Within r2SCAN, KSnSb (space group No. 186) (temperature: 600, carriers: electrons, doping: 19) is found to have an AMSET electron mobility along the second-best axis at 600 K of 117 cm²/(V s), a POP share of the total electron scattering rate at 600 K (pure crystal) of 84 %, a polar optical phonon scattering rate of electrons in the pure crystal at 600 K of 57.8 per ps, a μe (n = 10¹⁹ cm⁻³, 600 K, AMSET) of 78 cm²/(V s), an electrical conductivity at an electron concentration of 10¹⁹ cm⁻³ and 600 K (AMSET) of 125 S/cm and a peak n-type thermoelectric power factor S²σ at 600 K along the most favorable axis, from AMSET of 51.1 μW/(cm K²).